Calculated properties

Within DFT-r2SCAN, Sb2ScTi3 (I4mm, No. 107) is found to have a C11 of 126 GPa, a C12 of 64.5 GPa, a C13 of 67.4 GPa, a C33 of 188 GPa, a C44 of 40.4 GPa and a C66 of 101 GPa. TiO2(112) [I41/amd] deposited on V2MoO8(010) [Cmm2] was studied in r²SCAN+rVV10, where its separation work equals 1.09 J/m², its shortest interatomic distance across the interface equals 1.76 Å and its interface dipole barrier equals -0.956 eV. Y2Ni4RhGe3 (P-4m2) was studied in DFT-r2SCAN (remark: metallic, and in good metals electrons carry most of the heat), where its ratio of bulk modulus to shear modulus equals 3.71, its longitudinal wave speed cL equals 5.00 km/s, its vt equals 2.23 km/s, its average sound velocity equals 2.51 km/s, its TD equals 299 K and its amorphous limit of the lattice thermal conductivity equals 0.84 W/m·K. Ag2GePd6 (P-62m, No. 189) was studied in DFT-r2SCAN, where its mean atomic volume equals 15.5 A^3/atom. Al4B4BaO14Pb (P-1, No. 2) was studied in DFT-r2SCAN, where its E_form equals -2.83 eV per atom. Within r²SCAN+rVV10, P63/mmc V2AlC(0001) on R-3 MnTiO3(0001) is found to have a shortest interatomic distance across the interface of 1.97 Å and an interface dipole barrier of 2.34 eV. GaNi8Sb2 (C2/m, No. 12) was studied in DFT-r2SCAN, where its first-neighbor distance r(Ni–Ni) equals 2.41 Å, its minimum Ni–Ga interatomic distance equals 2.44 Å and its minimum Ni–Sb interatomic distance equals 2.46 Å. Within PBEsol+DMFT, Ba2MnO3 (P-3m1) (at 8 GPa) is found to have a calculated band gap of 3.46 eV. Within DFT-r2SCAN, Cu2Nd4O7 (C2/m, No. 12) is found to have an average second-order on-site IFC of Nd atoms of 214 N/m, an average second-order on-site IFC of Cu atoms of 167 N/m and an average second-order on-site IFC of O atoms of 157 N/m. NaCl(100) [Fm-3m] deposited on SrP(10-10) [P-62m] was studied in r²SCAN+rVV10, where its separation work equals 0.580 J/m², its shortest interatomic distance across the interface equals 2.74 Å and its interface dipole barrier equals -0.804 eV. Within HISS, W replacing Nb (W_{Nb}) in Nb2Pd (Fmmm, No. 69) (1 in 18) is found to have a near-Fermi-level density of states (DOS, window half-width ≈ 0.4 eV) of 0.539 states/eV per atom. Within DFT-r2SCAN, Co4GaGe3 (R3, No. 146) is found to have a volume dependence of the magnetic moment, ∂ln m/∂ln V of 0.71 and a B of 172 GPa. La2CoZnIn (P4/mmm) was studied in DFT-r2SCAN, where its La 5d orbital occupancy per atom equals 2.4, its DOS-weighted average of E − EF over occupied La 5d states equals -1.96 eV, its La 4f orbital occupancy per atom equals 0.2, its DOS-weighted average of E − EF over occupied La 4f states equals -1.19 eV, its Co 3d orbital occupancy per atom equals 8.0 and its DOS-weighted average of E − EF over occupied Co 3d states equals -1.72 eV. Within DFT-r2SCAN, Mn5Sn3Zr2 (P3m1, No. 156) is found to have a mean atomic volume of 18.5 A^3/atom. Within PBEsol+DMFT, MnSnTe4Tl2 (I-42m, No. 121) (+2% biaxial strain in the (001) plane) is found to have a largest paramagnetic-state d-shell local moment at long times of 4.800 μ_B and a largest instantaneous d-shell magnetic moment of 4.821 μ_B. Within RS-DDH, Ag2AsCs2PRb2 (Pm, No. 6) is found to have a calculated band gap of 1.88 eV. Within DFT-HSE06, Li in an interstitial position (Li_{i}) in rutile GeO2 is found to have a (0/+) level relative to the valence band maximum of 3.74 eV and a (0/+) level's depth below the conduction band minimum of 0.02 eV. Within DFT-HSE06, CsNb4Br11 (Pmma) is found to have a calculated band gap of 1.09 eV. Within PET-OMAD-S (machine-learned potential), IrPb2 (Fm-3m) is found to have a mean atomic volume of 23.9 A^3/atom. Al2Mg (P63/mmc, No. 194) was studied in DFT-r2SCAN, where its unscreened Drude ħω_p equals 6.20 eV, its minimum Drude plasma frequency over polarization directions equals 6.01 eV, its first (lowest) plasmon energy equals 14.18 eV, its LSPR quality factor −ε′/ε″ (λ = 633 nm) equals 1.6, its percentage of solar radiation absorbed by an opaque slab equals 14 % and its VLT (10 nm film) equals 12 %. Within DFT-r2SCAN, AlFO3Sr2 (P4/nmm, No. 129) is found to have a main component Vzz of the EFG tensor at Al of 1.25 ×10²¹ V/m², an Al-site field-gradient asymmetry parameter of 0.00, a magnitude of the Al quadrupole coupling constant of 4.43 MHz, a highest zero-field quadrupole resonance frequency of the Al nuclei of 1.33 MHz, a main component Vzz of the EFG tensor at F of -0.69 ×10²¹ V/m² and a F-site field-gradient asymmetry parameter of 0.00. Pb replacing Bi (Pb_{Bi}) in B5Bi3O12 (Pnma, No. 62) (site 4c at 0.04 0.25 0.19, in the growth that favours it most) was studied in r²SCAN+rVV10 with HSE06 band edges (remark: further charges may be stable), where its defect formation energy with EF halfway between the VBM and CBM equals -0.04 eV. GdInSeTe (R3m, No. 160) was studied in r²SCAN+rVV10 shifted to the HSE06 gap, where its n∞ equals 3.13, its high-frequency dielectric constant equals 9.82, its refractive index n (λ = 589 nm) equals 3.81, its birefringence in the long-wavelength limit equals 0.159, its birefringence Δn at 589 nm equals 0.325 and its threshold energy for direct absorption of 1 per micrometer equals 1.66 eV. AmH6Ir (R-3m, No. 166) was studied in DFT-r2SCAN, where its net magnetic moment μ equals 0.75 μ_B/atom. Within HSE06 + SOC, conduction electrons in O4SiZn2 phase II is found to have a 300 K Seebeck coefficient when doped to 1e+18 carriers per cubic centimeter of -364 uV/K, a 300 K Seebeck coefficient when doped to 1e+19 carriers per cubic centimeter of -178 uV/K and a 300 K Seebeck coefficient when doped to 1e+20 carriers per cubic centimeter of -51 uV/K. Mn vacancy in AgMnO4 (P21/c) (in equilibrium with the phases into which the crystal would decompose) was studied in r²SCAN with HSE06 band edges, where its charge-state -1 formation energy (EF at the VB maximum) equals 3.31 eV. a film of crystalline Ti3Mo on amorphous Al2O3, with 2 interfacial O atoms per nm² was studied in r²SCAN with HSE06 band edges (remark: a learned potential made the glass; doubtful), where its hole Schottky barrier equals 4.531 eV. Within r²SCAN+rVV10, Bi3W (R-3m, No. 166) is found to have an E_form of 0.37 eV per atom. PSeYZr (R3m, No. 160) was studied in LAK, where its near-Fermi-level density of states (DOS, window half-width ≈ 0.2 eV) equals 0.269 states/eV per atom and its ⟨vF⟩ equals 3.028 10⁵ m/s. Within DFT-r2SCAN, ClN3Pr6S4 (Pnma, No. 62) is found to have a main component Vzz of the EFG tensor at Cl of 3.45 ×10²¹ V/m², a Cl-site field-gradient asymmetry parameter of 0.82, a magnitude of the Cl quadrupole coupling constant of 6.83 MHz and a highest zero-field quadrupole resonance frequency of the Cl nuclei of 3.78 MHz. CsCuHfSe2Te (P21/m, No. 11) was studied in r²SCAN+rVV10, where its Cs 5p orbital occupancy per atom equals 6.0, its Cs 5p-band center vs. VBM (occupied states) equals -9.27 eV, its Cu 3d orbital occupancy per atom equals 9.8, its Cu 3d-band center vs. VBM (occupied states) equals -2.31 eV, its Hf 5d orbital occupancy per atom equals 2.7 and its Te 5s orbital occupancy per atom equals 1.8. Interstitial O (O_{i}) in Ga4MgO7 (C2/c, No. 15) was studied in r²SCAN with HSE06 band edges, where its (2-/-) level relative to the valence band maximum equals 3.07 eV and its (2-/-) level's depth below the conduction band minimum equals 1.44 eV.